First-principles data

| Formula | Space group | Theory | Bulk modulus under hydrostatic loading [GPa] | lab value |
|---|---|---|---|---|
| La6OsI10 | P-1 | r2SCAN+rVV10 | 16.6 | - |
| La3As2O7Br | P4_2/mnm | r2SCAN meta-GGA | 61.9 | - |
| CdS | P4_2/mnm | r2SCAN+rVV10 | 54.4 | CdS (wurtzite, P63mc): bulk modulus 62 GPa (298 K) |
| SnTa(PO4)3 | R3c | r2SCAN meta-GGA | 82.3 | - |